| Formula | Space group | Case | Method | Remark | Result |
|---|---|---|---|---|---|
| defect chalcopyrite Al₂ZnTe₄ | - | temperature: 300, grain: 20 | Boltzmann equation in PET-MAD, on a structure that the potential relaxed and DFT didn't | - | mean lattice thermal conductivity κ_L at room temperature (BTE, machine learning potential) 6.69 W/(m K); MLIP-BTE lattice thermal conductivity κ_L in the best-conducting direction at room temperature 7.12 W/(m K); smallest principal value of the MLIP-based BTE lattice thermal conductivity tensor at room temperature 6.47 W/(m K); κ_L anisotropy (max/min) at room temperature from the phonon BTE with an ML potential 1.10; Tr(κ_L)/3 of the isotope-pure crystal at room temperature from the phonon Boltzmann equation with an ML interatomic potential 6.93 W/(m K); average phonon linewidth as a percentage of frequency at room temperature from a BTE calculation with a machine learning potential (MLP) 0.70 % |
| Sm₃LaO₄Te₂ | P4mm, No. 99 | temperature: 300 | Boltzmann equation in PET-OMat, on a structure that the potential relaxed and DFT didn't | - | mean lattice thermal conductivity κ_L at room temperature (BTE, machine learning potential) 6.78 W/(m K); MLIP-BTE lattice thermal conductivity κ_L in the best-conducting direction at room temperature 9.11 W/(m K); smallest principal value of the MLIP-based BTE lattice thermal conductivity tensor at room temperature 2.12 W/(m K); κ_L anisotropy (max/min) at room temperature from the phonon BTE with an ML potential 4.31; Tr(κ_L)/3 of the isotope-pure crystal at room temperature from the phonon Boltzmann equation with an ML interatomic potential 6.96 W/(m K); average phonon linewidth as a percentage of frequency at room temperature from a BTE calculation with a machine learning potential (MLP) 1.44 % |
| TiGe₂O₆ | P4₂/mnm, No. 136 | temperature: 300 | Boltzmann equation in PET-MAD, on a structure that the potential relaxed and DFT didn't | - | mean lattice thermal conductivity κ_L at room temperature (BTE, machine learning potential) 19.82 W/(m K); MLIP-BTE lattice thermal conductivity κ_L in the best-conducting direction at room temperature 23.85 W/(m K); smallest principal value of the MLIP-based BTE lattice thermal conductivity tensor at room temperature 17.81 W/(m K); κ_L anisotropy (max/min) at room temperature from the phonon BTE with an ML potential 1.34; Tr(κ_L)/3 of the isotope-pure crystal at room temperature from the phonon Boltzmann equation with an ML interatomic potential 20.23 W/(m K); average phonon linewidth as a percentage of frequency at room temperature from a BTE calculation with a machine learning potential (MLP) 1.52 % |
| Cu₆PbO₈ | Fm-3m, No. 225 | temperature: 300, grain: 50 | Boltzmann equation in PET-OMat, on a structure that the potential relaxed and DFT didn't | - | mean lattice thermal conductivity κ_L at room temperature (BTE, machine learning potential) 10.82 W/(m K); MLIP-BTE lattice thermal conductivity κ_L in the best-conducting direction at room temperature 10.82 W/(m K); smallest principal value of the MLIP-based BTE lattice thermal conductivity tensor at room temperature 10.82 W/(m K); κ_L anisotropy (max/min) at room temperature from the phonon BTE with an ML potential 1.00; Tr(κ_L)/3 of the isotope-pure crystal at room temperature from the phonon Boltzmann equation with an ML interatomic potential 11.12 W/(m K); average phonon linewidth as a percentage of frequency at room temperature from a BTE calculation with a machine learning potential (MLP) 1.58 % |
| Ti₂BiGdO₇ | P2₁, No. 4 | temperature: 300 | Boltzmann equation in PET-OMat, on a structure that the potential relaxed and DFT didn't | without scattering by spins | mean lattice thermal conductivity κ_L at room temperature (BTE, machine learning potential) 1.13 W/(m K); MLIP-BTE lattice thermal conductivity κ_L in the best-conducting direction at room temperature 1.42 W/(m K); smallest principal value of the MLIP-based BTE lattice thermal conductivity tensor at room temperature 0.91 W/(m K); κ_L anisotropy (max/min) at room temperature from the phonon BTE with an ML potential 1.56; Tr(κ_L)/3 of the isotope-pure crystal at room temperature from the phonon Boltzmann equation with an ML interatomic potential 1.13 W/(m K); lattice thermal conductivity along the a axis at room temperature from the Boltzmann transport equation with a machine learning interatomic potential 1.42 W/(m K) |
| ordered InAs₀.₅P₀.₅ | P-4m2, No. 115 | temperature: 300 | Boltzmann equation in PET-MAD, on a structure that the potential relaxed and DFT didn't | - | mean lattice thermal conductivity κ_L at room temperature (BTE, machine learning potential) 37.18 W/(m K); MLIP-BTE lattice thermal conductivity κ_L in the best-conducting direction at room temperature 38.37 W/(m K); smallest principal value of the MLIP-based BTE lattice thermal conductivity tensor at room temperature 34.81 W/(m K); κ_L anisotropy (max/min) at room temperature from the phonon BTE with an ML potential 1.10; Tr(κ_L)/3 of the isotope-pure crystal at room temperature from the phonon Boltzmann equation with an ML interatomic potential 37.26 W/(m K); average phonon linewidth as a percentage of frequency at room temperature from a BTE calculation with a machine learning potential (MLP) 0.97 % |
| BiSbSeBr | R-3m, No. 166 | temperature: 300 | Boltzmann equation in PET-MAD, on a structure that the potential relaxed and DFT didn't | - | mean lattice thermal conductivity κ_L at room temperature (BTE, machine learning potential) 2.61 W/(m K); Tr(κ_L)/3 of the isotope-pure crystal at room temperature from the phonon Boltzmann equation with an ML interatomic potential 2.63 W/(m K); average phonon linewidth as a percentage of frequency at room temperature from a BTE calculation with a machine learning potential (MLP) 3.11 %; wave-like tunneling fraction of κ_L at room temperature from the Boltzmann transport equation with a machine learning potential 2.28 %; four-phonon scattering fraction for heat-carrying phonons at room temperature (BTE, MLIP) 12.9 %; mean free path above which phonons carry half of the heat at room temperature (Boltzmann transport, machine-learned potential) 24.9 nm |
| CuCsO | I4₁/acd, No. 142 | temperature: 300 | Boltzmann equation in PET-MAD, on a structure that the potential relaxed and DFT didn't | - | mean lattice thermal conductivity κ_L at room temperature (BTE, machine learning potential) 0.52 W/(m K); MLIP-BTE lattice thermal conductivity κ_L in the best-conducting direction at room temperature 0.66 W/(m K); smallest principal value of the MLIP-based BTE lattice thermal conductivity tensor at room temperature 0.45 W/(m K); κ_L anisotropy (max/min) at room temperature from the phonon BTE with an ML potential 1.48; Tr(κ_L)/3 of the isotope-pure crystal at room temperature from the phonon Boltzmann equation with an ML interatomic potential 0.52 W/(m K); average phonon linewidth as a percentage of frequency at room temperature from a BTE calculation with a machine learning potential (MLP) 7.82 % |